First-principles data

Q: What does r2SCAN give for LiHSeO$_3$ (space group P2$_1$2$_1$2$_1$) (remark: signs depend on the cell's orientation)?
A: The second harmonic generation (SHG) coefficient d$_{14}$ is 0.35 pm/V.

Q: What does r2SCAN give for ZnSiAsP (space group I2$_1$2$_1$2$_1$) (remark: signs depend on the cell's orientation)?
A: The second harmonic generation (SHG) coefficient d$_{14}$ is -67.5 pm/V.

Q: What does r2SCAN give for Ag$_2$CdGeS$_4$ (space group I-42m) (remark: signs depend on the cell's orientation)?
A: The second harmonic generation (SHG) coefficient d$_{14}$ is -14.8 pm/V.